{"compound": "high quartz (SiO2)", "system": "uniaxially strained by +0.8% along [0001]", "method": "GLLB-SC", "average electron effective mass [m_0]": 0.57, "measured": "SiO2 (amorphous): electron mass 0.5 m_e (film, tunnelling effective mass, thermally grown thin oxide, Fowler-Nordheim tunnelling)"}
{"compound": "PbCuP2O7", "space_group": "P2_1/c", "method": "DFT-r2SCAN", "maximum phonon frequency [cm^-1]": 1177, "highest longitudinal-optic mode frequency at the Brillouin zone centre [cm^-1]": 1177, "average phonon frequency [cm^-1]": 461, "Debye temperature from the mean lattice vibrational frequency [K]": 885, "largest phonon band gap [cm^-1]": 167, "zero-point vibrational energy (ZPVE) [meV/atom]": 85.8}
{"compound": "LiMgFeO3", "space_group": "Imm2", "system": "uniaxially strained by +1.5% along [001]", "method": "DFT-r2SCAN", "largest local magnetic moment (spin contribution) [μB]": 4.040, "strain energy per atom [meV/atom]": 1.313, "tension-positive uniaxial stress [GPa]": 3.487}
{"compound": "AlNb3(PO4)6", "space_group": "R3", "method": "DFT-r2SCAN", "main component Vzz of the EFG tensor at Al [×10²¹ V/m²]": 0.068, "EFG asymmetry (Al)": 0.00, "magnitude of the Al quadrupole coupling constant [MHz]": 0.240, "highest NQR transition frequency for Al [MHz]": 0.072}
{"compound": "perovskite ErMnO3", "system": "at 600 kelvin", "method": "r²SCAN+U", "a-axis lattice thermal conductivity [W/mK]": 2.5, "b-axis lattice thermal conductivity [W/mK]": 3.1, "c-axis lattice thermal conductivity [W/mK]": 2.8}
{"compound": "Ti2ReOs", "space_group": "Fm-3m", "method": "DFT-r2SCAN", "plasma energy ħω_p [eV]": 6.50, "√⟨v_F²⟩ [×10⁵ m/s]": 5.98, "ρ0λ product [×10⁻¹⁶ Ω m²]": 7.70}
{"compound": "HfIr5Ga2", "space_group": "I4/mmm", "method": "DFT-PBEsol", "E_f [eV/atom]": -0.6}
{"compound": "C14H8N2O2", "space_group": "P2_1/c", "method": "r²SCAN+rVV10", "conduction-band effective mass 15° off the bc-plane normal [m_0]": 2.6, "effective electron mass at 15° to the c direction [m_0]": 8.4, "effective mass of electrons along the crystallographic b axis [m_0]": 11}
{"compound": "HfNi2Ga contact on GaAs (110)", "method": "DFT-r2SCAN", "interfacial energy per unit area (γ_int) [J m⁻²]": 0.63}
{"compound": "IrRe3", "space_group": "Pm-3m", "method": "DFT-r2SCAN", "density [g/cm^3]": 21.44, "average nearest-neighbor distance [Å]": 2.739, "a-axis lattice constant [Å]": 3.874, "average of the 12 shortest interatomic distances from the Re site [Å]": 2.739}
{"compound": "double perovskite Ba2YSbO6", "system": "potassium on the barium site (K_Ba)", "method": "r²SCAN with HSE06 band edges", "remark": "further charges may be stable", "no. of unpaired e⁻ (charge 0)": 1, "no. of unpaired e⁻ (charge -1)": 0.00}
{"compound": "Ba2La2O5", "space_group": "Pnma", "system": "p-type conduction", "method": "HSE06 with spin–orbit coupling", "absolute Seebeck coefficient S(T = 600 K) at doping level N = 1e+18 cm⁻³ [μV K⁻¹]": 746, "absolute Seebeck coefficient S(T = 600 K) at doping level N = 1e+19 cm⁻³ [μV K⁻¹]": 547, "absolute Seebeck coefficient S(T = 600 K) at doping level N = 1e+20 cm⁻³ [μV K⁻¹]": 351, "absolute Seebeck coefficient S(T = 600 K) at doping level N = 1e+21 cm⁻³ [μV K⁻¹]": 159}
{"compound": "YTe2", "space_group": "C2/m", "method": "r²SCAN+rVV10", "E_f [eV/atom]": -1.4}
{"compound": "Y2GeTaN5", "space_group": "Cmc2_1", "method": "r²SCAN with spin–orbit coupling", "remark": "The undoped crystal's own electrons and holes change the coefficient by 10 μV/K or more up to 10¹⁸ per cm³ at 600 K and up to 10¹⁹ at 900 K, and the second set's often at heavier doping and lower temperature too. Those values, of which some even have their sign reversed, hang on the gap, and on giving electrons and holes the same relaxation time. r2SCAN usually makes a gap too narrow. HSE06 gives these bands a gap of 1.14 eV", "undoped conductivity σ along lattice vector a divided by scattering time τ at 300 K [×10¹⁸ per Ω m s]": 1.4e-05, "undoped conductivity σ along lattice vector a divided by scattering time τ at 600 K [×10¹⁸ per Ω m s]": 0.018, "undoped conductivity σ along lattice vector a divided by scattering time τ at 900 K [×10¹⁸ per Ω m s]": 0.26, "σb/τ (undoped, 600 K) [×10¹⁸ per Ω m s]": 0.0043, "σb/τ (undoped, 900 K) [×10¹⁸ per Ω m s]": 0.061}
{"compound": "MgHfZnGa", "space_group": "Pmmm", "system": "(010) plane strained biaxially by +2.25%, remaining dimensions unchanged", "method": "DFT-HSE06", "calculated band gap [eV]": 0.0}
{"compound": "TbCuSi", "space_group": "P6_3/mmc", "method": "DFT-r2SCAN", "plasma energy ħω_p [eV]": 2.89, "√⟨v_F²⟩ [×10⁵ m/s]": 3.74, "ρ0λ product [×10⁻¹⁶ Ω m²]": 28.2, "minimum unscreened plasma frequency [eV]": 1.94, "ωp,max [eV]": 3.27, "ρλ along the most favorable axis [×10⁻¹⁶ Ω m²]": 23.1}
{"compound": "In2AlGaN3P", "space_group": "Cm", "method": "DFT-r2SCAN", "lowest Γ-point phonon frequency excluding acoustic modes (imaginary reported as negative) [cm^-1]": 66.97}
{"compound": "Sn2Ge2O7", "space_group": "P-1", "method": "DFT-r2SCAN", "tin 5s occupation number per atom": 1.2, "DOS-weighted average of E − E_VBM over occupied Sn 5s states [eV]": -4.82, "tin 5p occupation number per atom": 0.9, "DOS-weighted average of E − E_VBM over occupied Sn 5p states [eV]": -4.65, "germanium 4s occupation number per atom": 0.5, "DOS-weighted average of E − E_VBM over occupied Ge 4s states [eV]": -8.71}
{"compound": "Ba4CuAuAs2", "space_group": "P4/nmm", "system": "2/2 SL", "method": "AM05", "remark": "doubtful", "average electron effective mass [m_0]": 0.13}
{"compound": "NbAsO5", "space_group": "P4/nmm", "method": "DFT-r2SCAN", "GH [GPa]": 54.57, "isotropic Young's modulus in the Voigt–Reuss–Hill (VRH) scheme [GPa]": 139.7, "C11 [GPa]": 259.4, "C12 [GPa]": 66.63, "C13 [GPa]": 62.65}
{"compound": "SiSF8", "space_group": "P-4", "system": "(101) surface", "method": "r²SCAN+rVV10", "surface energy σ [J m⁻²]": 0.1}
{"compound": "Ba3CaSb2O9", "space_group": "P-3m1", "method": "DFT-r2SCAN", "dimensionless Fröhlich coupling strength for electrons": 1.86, "stabilisation energy of the electron polaron [meV]": 104, "electron polaron mass [m_0]": 0.46, "valence-band Fröhlich constant": 4.68, "binding energy E_pol of a hole polaron [meV]": 273, "polaron-renormalized hole effective mass [m_0]": 7.7}
{"compound": "Ga2PAs", "system": "film, in (0001) orientation,, approximately 13 Å thick", "method": "DFT (LDA)", "E_vac − EF [eV]": 4.2}
{"compound": "Cs4CeY3S8", "space_group": "R-3m", "method": "DFT-HSE06", "calculated band gap [eV]": 2.7}
{"compound": "PbI2/BiTeCl heterobilayer", "method": "r²SCAN+rVV10", "interlayer binding energy per unit area [meV Å⁻²]": 8.27, "vertical distance between the layers [Å]": 3.491}
{"compound": "Rh5Ir", "space_group": "P4/mmm", "method": "DFT-r2SCAN", "interband part of Im ε(ω) at a photon energy of 0.5 eV": 104, "interband part of Im ε(ω) at a photon energy of 0.75 eV": 65, "interband part of Im ε(ω) at a photon energy of 1 eV": 56, "interband part of Im ε(ω) at a photon energy of 1.25 eV": 52, "interband part of Im ε(ω) at a photon energy of 1.5 eV": 48, "interband part of Im ε(ω) at a photon energy of 2 eV": 33}
{"compound": "In6WO12", "space_group": "R-3", "system": "holes", "method": "HSE06 with spin–orbit coupling", "remark": "The holes are so heavy that they may hop rather than move in bands, which the calculation assumes", "absolute Seebeck coefficient S(T = 900 K) at doping level N = 1e+18 cm⁻³ [μV K⁻¹]": 918, "absolute Seebeck coefficient S(T = 900 K) at doping level N = 1e+19 cm⁻³ [μV K⁻¹]": 720, "absolute Seebeck coefficient S(T = 900 K) at doping level N = 1e+20 cm⁻³ [μV K⁻¹]": 522, "absolute Seebeck coefficient S(T = 900 K) at doping level N = 1e+21 cm⁻³ [μV K⁻¹]": 325}
{"compound": "La2Pt4InSb3", "space_group": "P-4m2", "method": "DFT-r2SCAN", "interband part of Im ε(ω) at a photon energy of 0.5 eV": 51, "interband part of Im ε(ω) at a photon energy of 0.75 eV": 30, "interband part of Im ε(ω) at a photon energy of 1 eV": 20, "interband part of Im ε(ω) at a photon energy of 1.25 eV": 13, "interband part of Im ε(ω) at a photon energy of 1.5 eV": 14, "interband part of Im ε(ω) at a photon energy of 2 eV": 16}
{"compound": "Cr2TiTe4(20-1) surface", "space_group": "C2/m", "system": "Te-terminated, with Cr beneath", "method": "r²SCAN+rVV10", "surface energy σ [J m⁻²]": 0.4}
{"compound": "Ga4Se3S", "space_group": "C2/m", "system": "sheet, 3 layers", "method": "DFT (LDA)", "calculated Eg (direct) [eV]": 1.276}
{"compound": "ZrHfCu", "space_group": "I4mm", "method": "DFT-PBEsol", "volume per atom [Å³/atom]": 18}
{"compound": "MgAgZn3", "space_group": "P2_1/m", "method": "DFT-r2SCAN", "plasma energy ħω_p [eV]": 6.26, "√⟨v_F²⟩ [×10⁵ m/s]": 9.29, "ρ0λ product [×10⁻¹⁶ Ω m²]": 12.7, "minimum unscreened plasma frequency [eV]": 5.29, "ωp,max [eV]": 6.82, "ρλ along the most favorable axis [×10⁻¹⁶ Ω m²]": 11.5}